DFT results

1. Y2Pt2In [P4/mbm]: DFT (r2SCAN) superconducting gap parameter Δ 0.17 meV, relative spread of the superconducting gap 58 %, λ$_L$ 56 nm, coherence length 400 nm, phonon-enhanced Sommerfeld coefficient 11 mJ/(K² mol of formula units), density of states at the Fermi level for both spins 0.59 per eV per atom
2. divanadium phosphide [#62]: DFT (r2SCAN) superconducting gap parameter Δ 0.53 meV, relative spread of the superconducting gap 35 %, λ$_L$ 67 nm, coherence length 80 nm, phonon-enhanced Sommerfeld coefficient 7.1 mJ/(K² mol of formula units), density of states at the Fermi level for both spins 0.64 per eV per atom
3. NiAs-type scandium monotelluride: PBEsol+SOC superconducting gap parameter Δ 0.017 meV, λ$_L$ 72 nm, coherence length 3200 nm, phonon-enhanced Sommerfeld coefficient 5.2 mJ/(K² mol of formula units), density of states at the Fermi level for both spins 0.80 per eV per atom, ω$_p$ 3.2 eV
4. intermetallic LiPdIn$_2$ [#225]: DFT (r2SCAN) superconducting gap parameter Δ 0.024 meV, λ$_L$ 33 nm, coherence length 7000 nm, phonon-enhanced Sommerfeld coefficient 3.4 mJ/(K² mol of formula units), density of states at the Fermi level for both spins 0.26 per eV per atom, ω$_p$ 7.0 eV
5. Zr$_2$CSb [#194]: DFT (r2SCAN) superconducting gap parameter Δ 0.38 meV, relative spread of the superconducting gap 41 %, λ$_L$ 51 nm, coherence length 200 nm, phonon-enhanced Sommerfeld coefficient 7.3 mJ/(K² mol of formula units), density of states at the Fermi level for both spins 0.49 per eV per atom